| formula | symmetry | method | result |
|---|---|---|---|
| CsPbO(CO3) | No. 8 | r2SCAN+rVV10 | unit cell volume (Z = 4) 478.0 Å³ |
| La3Ni2Pt7 | No. 166 | DFT (r2SCAN) | unit cell volume (hexagonal axes) 664.9 Å³; number of atoms in the cell 36 |
| Y2SiMoO8 | No. 82 | r2SCAN-L | unit cell volume (Z = 2) 278.8 Å³ |
| Ta4CoSi | No. 97 | DFT (r2SCAN) | unit cell volume 188.4 Å³; number of formula units Z 2 |